Calculated properties

| formula | space group | functional | result |
|---|---|---|---|
| hexagonal V4ZnGeC2 | P-6m2 | PET-OMAD-S (machine-learned potential) | volume of the unit cell (8 atoms) 92.34 Å³ |
| monoclinic Sr3Cr10O16 | P21/m | r2SCAN+U | volume of the conventional unit cell 639.2 Å³; number of formula units Z 2; volume per atom 11.02 Å³ |
| wurtsalt ZnZrN2 | - | r2SCAN meta-GGA | conventional cell volume (Z = 1) 49.12 Å³ |
| hexagonal PbBi5 | P-62m | MACE-MPA-0 (machine-learned potential) | conventional cell volume 190.9 Å³; number of atoms in the cell 6 |
| hexagonal HfSe | P-6m2 | HSE06 hybrid DFT | volume of the unit cell (Z = 1) 38.41 Å³ |
| Ti4Nb4Ir | I4/mmm | r2SCAN meta-GGA | unit cell volume (18 atoms) 303.3 Å³ |
| Sb2S2Te | R-3m | rev-vdW-DF2 | cell volume (hexagonal axes, Z = 3) 403.1 Å³ |
| La2Pt4GaAl | P-3m1 | r2SCAN meta-GGA | volume of the conventional unit cell 166.3 Å³; number of formula units Z 1; volume per atom 20.79 Å³ |